Simulation summary

- P-3m1 PtTe2(0001) on I4/mcm TiSb2(112): r²SCAN+rVV10 work of separation 0.75 J m⁻², shortest film–substrate distance 2.82 Å, junction contact potential 0.00 eV
- MgWO4 (010) (P2/c) covered by PtO2 (100) (Pnnm): r²SCAN+rVV10 work of separation 0.89 J m⁻², shortest film–substrate distance 2.01 Å, dipole-induced potential shift at the interface 1.54 eV
- LaH2 (111) (Fm-3m) covered by Er (0001) (P63/mmc): r²SCAN+rVV10 work of separation 1.65 J m⁻², shortest film–substrate distance 2.22 Å, junction contact potential 0.85 eV
- Cu (111) (Fm-3m) covered by LaBi (100) (Fm-3m), coincidence cell 3: r²SCAN+rVV10 work of separation 1.69 J m⁻², shortest film–substrate distance 2.68 Å, junction contact potential -1.20 eV
- BeAl2O4 (100) (Pnma) covered by MnIr (101) (P4/mmm): r²SCAN+rVV10 (remark: this method failed a lab check: work of separation) work of separation 2.47 J m⁻²
- MnSb (10-11) (P63/mmc) covered by In (110) (I4/mmm), coincidence cell 3: r²SCAN+rVV10 work of separation 1.40 J m⁻², shortest film–substrate distance 2.78 Å, junction contact potential 0.652 eV
- AlN (10-10) (P63mc) covered by TaAs (101) (I41md): r²SCAN+rVV10 (remark: this method failed a lab check: work of separation) work of separation 1.77 J m⁻²
- InN (11-20) (P63mc) covered by Mo2N (001) (I41/amd): r²SCAN+rVV10 (remark: this method failed a lab check: work of separation) work of separation 2.80 J m⁻²
- InP (110) (F-43m) covered by V2MoO8 (010) (Cmm2), coincidence cell 3: r²SCAN+rVV10 work of separation 1.01 J m⁻², shortest film–substrate distance 1.65 Å
- HfSe2 (0001) (P-3m1) covered by Pt (111) (Fm-3m): r²SCAN+rVV10 (remark: this method failed a lab check: work of separation) work of separation 1.01 J m⁻²
- NiAl (110) in contact with ζ-Fe2N-type V2C (110): r²SCAN+rVV10 work of separation 3.71 J m⁻², metal–substrate work of adhesion W_a (not exceeding 2σ_metal) 3.71 J m⁻², separation between the metal and substrate slabs 1.66 Å
- BaHfN2 (001) (P4/nmm) covered by Ca2Ge (100) (Pnma): r²SCAN+rVV10 work of separation 1.21 J m⁻², shortest film–substrate distance 2.29 Å, dipole-induced potential shift at the interface 1.57 eV
- ZrSi2 (010) (Cmcm) covered by Ti2AlN (0001) (P63/mmc): r²SCAN+rVV10 work of separation 5.38 J m⁻², shortest film–substrate distance 2.56 Å, junction contact potential -0.521 eV
- VN (100) (Fm-3m) covered by MoSi2 (001) (I4/mmm): r²SCAN+rVV10 work of separation 1.71 J m⁻², shortest film–substrate distance 1.80 Å, junction contact potential 0.86 eV
- GeSe (100) (Pnma) covered by Ti (10-10) (P63/mmc): r²SCAN+rVV10 (remark: this method failed a lab check: work of separation) work of separation 2.83 J m⁻²
- K2O (110) (Fm-3m) covered by ZrO2 (110) (Fm-3m): r²SCAN+rVV10 work of separation 2.17 J m⁻², shortest film–substrate distance 1.96 Å, dipole-induced potential shift at the interface 2.38 eV
- Pb (111) in contact with molybdenum disilicide-type MoSi2 (101): r²SCAN+rVV10 work of separation 1.42 J m⁻², metal–substrate work of adhesion W_a (not exceeding 2σ_metal) 0.93 J m⁻², contact angle θ 0 deg, separation between the metal and substrate slabs 2.33 Å
- P42/n Hf3Ge(100) on P4/nmm WO3(001): r²SCAN+rVV10 (remark: this method failed a lab check: work of separation) work of separation 3.77 J m⁻²
- CdSnP2 (101) (I-42d) covered by CdSe (110) (F-43m): r²SCAN+rVV10 work of separation 0.726 J m⁻², shortest film–substrate distance 2.51 Å, dipole-induced potential shift at the interface 0.498 eV
- BaMg2Sb2 (0001) (P-3m1) covered by CdTe (111)B (F-43m): r²SCAN+rVV10 work of separation 0.92 J m⁻², shortest film–substrate distance 2.77 Å, dipole-induced potential shift at the interface 0.71 eV
- Sr3GaN3 (0001) (P63/m) covered by SnTe (111) (Fm-3m): r²SCAN+rVV10 work of separation 0.74 J m⁻², shortest film–substrate distance 2.21 Å, dipole-induced potential shift at the interface 1.59 eV
- F-43m CdS(100) on Pa-3 RuS2(100): r²SCAN+rVV10 work of separation 1.02 J m⁻², shortest film–substrate distance 2.60 Å, dipole-induced potential shift at the interface -0.95 eV
- PdS (001) (P42/m) covered by PbSe (100) (Fm-3m): r²SCAN+rVV10 work of separation 0.968 J m⁻², shortest film–substrate distance 2.41 Å, dipole-induced potential shift at the interface -0.985 eV
- Cu3NbSe4 (110) (P-43m) covered by InGaAs2 (112) (P-4m2) [zincblende (110)]: r²SCAN+rVV10 work of separation 0.71 J m⁻², shortest film–substrate distance 2.49 Å, dipole-induced potential shift at the interface 0.31 eV